First-principles data

Task: estimate the r2SCAN+rVV10 result for tetragonal GaSe (#138).
Answer: magnetic moment 0.00 μB/formula unit

Task: estimate the DFT-r2SCAN result for Ca2PuRu2 (I4/mmm).
Answer: total spin moment 3.37 μB/formula unit

Q: What does r2SCAN+rVV10 give for monoclinic Sn$_{2}$CuMnS$_{6}$ (#6) (remark: another spin order may be lower)?
A: The net moment per formula unit is 4.47 μB.

Task: estimate the DFT-r2SCAN result for orthorhombic In$_{4}$RhLa (#51).
Answer: total magnetic moment 0.00 μB per formula unit

Q: What does DFT-r2SCAN give for orthorhombic CdNa$_{4}$O$_{3}$ (#44)?
A: The magnetic moment is 0.00 μB/formula unit.

Task: estimate the DFT-PBEsol result for MnCoAl2 (P4/mmm).
Answer: total spin moment per formula unit 2.20 μB

Task: estimate the DFT-r2SCAN result for TiNiCu (P4/nmm).
Answer: total magnetic moment 0.00 μB/formula unit

Q: What does r2SCAN+U give for monoclinic FeLiAs$_{2}$O$_{7}$ (#4)?
A: The total spin moment is 0.00 μB/formula unit.

Task: estimate the HSE06+D3 result for triclinic RbSbBrF$_{3}$ (#2).
Answer: total spin moment 0.00 μB/formula unit

Q: What does r2SCAN+rVV10 give for orthorhombic Cu$_{2}$Bi$_{2}$O$_{5}$ (#72)?
A: The magnetic moment is 0.00 μB/formula unit.

Task: estimate the DFT-PBEsol result for monoclinic FeNi (#12).
Answer: net moment 3.15 μB/formula unit

Q: What does DFT-r2SCAN give for orthorhombic FeCuRb$_{2}$S$_{4}$ (#70)?
A: The net moment is 3.00 μB/formula unit.

Q: What does DFT-r2SCAN give for tetragonal OsNiDySi$_{2}$ (#119) (remark: 4f moments left out)?
A: The magnetic moment per formula unit is 0.00 μB.

Task: estimate the SOGGA result for ZrCo2P2 (I4/mmm) (remark: other calculations of this phase find no net moment).
Answer: total spin moment 0.95 μB per formula unit

Q: What does LDA (VWN) give for tetragonal Co$_{4}$FeCr$_{3}$ (#139) (remark: doubtful; other calculations of this phase find no net moment)?
A: The net magnetic moment per f.u. is 0.85 Bohr magnetons.

Q: What does r2SCAN+U give for orthorhombic V$_{2}$NaO$_{3}$ (#36)?
A: The net magnetic moment is 0.00 μB per formula unit.

Task: estimate the DFT-r2SCAN result for monoclinic InSiI$_{5}$ (#11).
Answer: magnetic moment 0.00 μB/formula unit

Task: estimate the DFT-PBEsol result for trigonal FeCuOS (#156) (remark: not the ground state).
Answer: total spin moment 4.36 μB/formula unit

Q: What does r2SCAN+U give for CuVO3 (P-1)?
A: The net moment is 0.00 μB/formula unit.

Q: What does DFT-r2SCAN give for Ag2CoP2O7 (C2/c)?
A: The total spin moment is 0.00 μB/formula unit.

Task: estimate the DFT-r2SCAN result for triclinic Fe$_{2}$As$_{2}$O$_{7}$ (#1).
Answer: total spin moment 0.00 μB per formula unit

Task: estimate the r2SCAN+rVV10 result for Rh3SbTe5 (P2/m).
Answer: magnetic moment 0.00 μB/formula unit

Task: estimate the DFT-r2SCAN result for trigonal Al$_{4}$Ce$_{3}$Si$_{6}$ (#164).
Answer: magnetic moment 3.08 μB per formula unit

Q: What does r2SCAN+rVV10 give for hexagonal BeZr$_{2}$GeTe (#187)?
A: The net moment per formula unit is 0.00 μB.

Q: What does DFT-r2SCAN give for monoclinic Ga$_{5}$Y$_{17}$EuSiO$_{36}$ (#8) (remark: the magnetic order is undecided)?
A: The net magnetic moment per f.u. is 6.98 Bohr magnetons.

Task: estimate the DFT-r2SCAN result for cubic Sc$_{7}$CaO$_{8}$ (#225).
Answer: magnetic moment 0.00 μB/formula unit

Task: estimate the OFR2 result for tetragonal Zn$_{6}$CuMn (#123).
Answer: total magnetic moment 3.16 μB per formula unit

Q: What does r2SCAN+rVV10 give for tetragonal Au$_{2}$Ag$_{3}$Sb (#123)?
A: The magnetic moment is 0.00 μB per formula unit.

Task: estimate the DFT-PBE result for hexagonal Rh$_{3}$LuB$_{2}$ (#191).
Answer: total spin moment 0.00 μB per formula unit

Q: What does PBE+U give for orthorhombic V$_{4}$La$_{2}$Ba$_{2}$O$_{11}$ (#65)?
A: The magnetic moment is 0.00 μB/formula unit.

Task: estimate the DFT-r2SCAN result for Hf3Co2Au3 (P-62m).
Answer: magnetic moment 0.00 μB per formula unit

Q: What does DFT-r2SCAN give for orthorhombic Co$_{2}$Ir$_{3}$ (#65) (remark: another spin order may be lower)?
A: The total magnetic moment is 4.61 μB per formula unit.